Computed values

Compound  Symmetry  Case  Functional  Cell volume per atom [A^3/atom]
Ti3SiSe8  C2/m  -0.8% biaxial strain in the (100) plane  DFT (PBEsol)  20